Computed values

Calculations on SrCa2LaAg4 [R-3m] with r²SCAN yield a unscreened plasma energy of free electrons of 4.15 eV, a least unscreened plasma energy over polarisations of 4.02 eV, a lowest plasmon of 10.28 eV, a sunlight absorbed by an opaque piece of 38 %, a daylight through a 10 nm film of 42 % and a width of hyperbolic range of 0.00 eV.